FeB-type MnB, under biaxial strain of +1.5% in the (010) plane, other dimensions fixed / PBEsol+DMFT / γel 21.08 mJ/(mol K²) [experimental value: unstrained MnB (Pnma): Sommerfeld coefficient = 5.48 mJ/(mol K²)]
Ta4Ru (space group I4/m) / PBEsol+DMFT / γel 7.330 mJ/(mol K²)
LaTi5Al4 (space group P4/mmm) / PBEsol+DMFT / γel 33.74 mJ/(mol K²)
TiTa2VS8 (space group P2/m), on the lattice of HfTa2VS8 / PBEsol+DMFT / γel 52.01 mJ/(mol K²)
Co3Ni2Cu2 (space group R3m), at 9 GPa / PBEsol+DMFT / γel 92.05 mJ/(mol K²)
SrMoS3 (space group Pm-3m) / PBEsol+DMFT / γel 7.990 mJ/(mol K²)
MnFeGe2 (space group P4/mmm), (100) biaxial strain, ε = -2.25% / PBEsol+DMFT / γel 14.216 mJ/(mol K²)
NbTiMoCo (space group P4mm) / PBEsol+DMFT / γel 8.548 mJ/(mol K²)
La2Ir3NiAs2P2 (space group P2), superlattice period 2 + 2 / PBEsol+DMFT / γel 16.42 mJ/(mol K²)
Ca2WTiO6 (space group C2/m) / PBEsol+DMFT / γel 11.04 mJ/(mol K²)
TaNb4CN4 (space group I4mm), (110) face, 4.4 Å thick film / PBEsol+DMFT / γel 10.97 mJ/(mol K²)
Ba2PtNiS6 (space group Fm-3m), at 2 GPa / PBEsol+DMFT / γel 27.16 mJ/(mol K²)
ScMoC2 (space group P63/mmc) / PBEsol+DMFT / γel 7.448 mJ/(mol K²)
Ti3Co2 (space group P4/mmm) / PBEsol+DMFT / γel 28.930 mJ/(mol K²)
Ru2Ir3Co2 (space group C2/m) / PBEsol+DMFT / γel 32.039 mJ/(mol K²)
SrCa2Cr3Ni3P6 (space group F222) / PBEsol+DMFT / γel 29.78 mJ/(mol K²)
IrPdGe (space group P-62m) / PBEsol+DMFT / γel 4.074 mJ/(mol K²)
TaV3Te8 (space group R-3m), isolated sheet, 1 monolayer / PBEsol+DMFT / γel 100.02 mJ/(mol K²)
MgTi4O8 (space group F-43m), (001) surface, 4.2 Å film / PBEsol+DMFT / γel 28.44 mJ/(mol K²)
ordered RhAl0.125Ga0.875 (space group R3) / PBEsol+DMFT (remark: doubtful: the average over energy may be far from the value at the Fermi level itself, and can even change the other way) / γel 0.758 mJ/(mol K²)
CaCuF6 (space group C2/m) / PBEsol+DMFT / γel 20.736 mJ/(mol K²)
Hf2MnRh (space group P4/mmm) / PBEsol+DMFT / γel 2.600 mJ/(mol K²)
Hf3NbC2Si2 (space group P-3m1), P-3m1-type order, 17% pairs of dissimilar atoms / PBEsol+DMFT / γel 8.432 mJ/(mol K²)
TiSnSe4 (space group C2/m) / PBEsol+DMFT / γel 5.784 mJ/(mol K²)
Mn2FeCoC4 (space group I-4), -1.2% uniaxial strain along [001] / PBEsol+DMFT / γel 31.800 mJ/(mol K²)
PdNi2 (space group P-3m1), +1.5% biaxial strain in the (0001) plane / PBEsol+DMFT / γel 83.10 mJ/(mol K²)
Ni4N (space group Pm-3m), -2.4% biaxial strain in the (001) plane / PBEsol+DMFT / γel 27.105 mJ/(mol K²)
SrRu2Ga5 (space group Immm) / PBEsol+DMFT / γel 10.384 mJ/(mol K²)
PtNiAl2 (space group Cm) / PBEsol+DMFT / γel 2.072 mJ/(mol K²)
Sc2NiAs (space group Amm2), (001) biaxial strain, ε = -1% / PBEsol+DMFT / γel 5.356 mJ/(mol K²)
CoIr3Ge2 (space group P-6m2), at 8 GPa / PBEsol+DMFT / γel 11.124 mJ/(mol K²)
CoNiCu (space group P4/nmm) / PBEsol+DMFT / γel 33.54 mJ/(mol K²)